{"compound": "YNaRb2Cl6", "space_group": "P2_1/c, no. 14", "method": "r2SCAN+rVV10", "atomic volume [Å³ per atom]": 28.9}
{"compound": "InSrAs", "space_group": "Pnma, no. 62", "method": "r2SCAN+rVV10", "atomic volume [Å³ per atom]": 28.9}
{"compound": "Mo3Ta2C2N3", "space_group": "P3m1, no. 156", "method": "r²SCAN", "atomic volume [Å³ per atom]": 10.6}
{"compound": "KNa2P", "space_group": "Pmmn", "system": "+0.75% biaxial strain in the (001) plane", "method": "PET-OMAD-S (machine-learned potential)", "atomic volume [Å³ per atom]": 27.8}
{"compound": "SnHgCu2S4", "space_group": "I-42m, no. 121", "system": "+1.5% biaxial strain in the (001) plane", "method": "r2SCAN+SOC", "atomic volume [Å³ per atom]": 21.5}
{"compound": "Ag2CaTe2", "space_group": "P-3m1, no. 164", "method": "r2SCAN+rVV10", "atomic volume [Å³ per atom]": 27.1}
{"compound": "Cd4MgTe5", "space_group": "I-4m2, no. 119", "system": "-1% biaxial strain in the (001) plane", "method": "r2SCANh", "atomic volume [Å³ per atom]": 34.5}
{"compound": "Ir5Ta4Sb5", "space_group": "I-4, no. 82", "method": "r²SCAN", "atomic volume [Å³ per atom]": 21.0}